r2SCAN meta-GGA gives the (001) surface of La2RuRh3As4 [P-4m2] (ending in La over Rh and, on the other side, ending in As over RuRh) a γ_avg of 1.42 J/m² and a half the trace of the mean surface stress tensor (tensile positive) of 0.7 N/m. r2SCAN meta-GGA gives Sc5MgRu6 [No. 71] a mean atoms-in-molecules (AIM) basin volume for Sc of 9.9 Å3, a mean atoms-in-molecules (AIM) basin volume for Mg of 5.2 Å3 and a mean atoms-in-molecules (AIM) basin volume for Ru of 23.0 Å3. mBJ gives Ga2AlSb3 [No. 8] a conduction-band effective mass of 0.08 m_e. r2SCAN meta-GGA predicts that AgTiSnS4 [No. 74] has a D_calc of 4.48 g/cm^3.